[MACE-MPA-0+D3(BJ) (machine-learned potential)] B-Ta2O5 (space group C2/c): volume of the conventional unit cell (Z = 4) = 338.3 Å³, volume per atom = 12.08 Å³
[DFT (LDA)] cubic Al₃Np (space group Pm3̄m) (remark: not the ground state): volume of the conventional unit cell (4 atoms) = 72.74 Å³
[DFT-r2SCAN] monoclinic Mo₃ThK₂O₁₂ (space group C2/c): volume of the conventional unit cell = 1112 Å³, number of formula units Z = 4
[DFT-HSE06] calcite-type VBO3 (space group R-3c): volume of the conventional unit cell (hexagonal axes) = 268.2 Å³, number of formula units Z = 6
[GFN1-xTB (tight binding)] orthorhombic Si₂GeSn (space group Pmma): volume of the conventional unit cell = 198.7 Å³, number of formula units Z = 2
[DFT-PBE] SC16 GaAs: volume of the conventional unit cell (Z = 8) = 353.4 Å³
[DFT-r2SCAN] tetragonal Cu₁₀Te₄S₁₃ (space group I4̄2m): volume of the conventional unit cell = 1086 Å³, number of atoms in the cell = 54, volume per atom = 20.12 Å³
[DFT-r2SCAN] Sc4Cr2In3C3 (space group C2/c): volume of the conventional unit cell (Z = 4) = 790.1 Å³
[SevenNet-l3i5 (machine-learned potential)] Cd2MgWO6 (space group P21/c): volume of the conventional unit cell (Z = 2) = 240.4 Å³
[DFT-r2SCAN] orthorhombic GaNbTi₃Ge₇ (space group Pmm2): volume of the conventional unit cell = 193.2 Å³, number of formula units Z = 1, volume per atom = 16.10 Å³
[r2SCAN+rVV10] tetragonal Ge₂Se₃S (space group I4₁/acd): volume of the conventional unit cell = 2577 Å³, number of atoms in the cell = 96
[PBE+U] rock-salt VO (space group Fm-3m): volume of the conventional unit cell = 83.36 Å³, number of formula units Z = 4, volume per atom = 10.42 Å³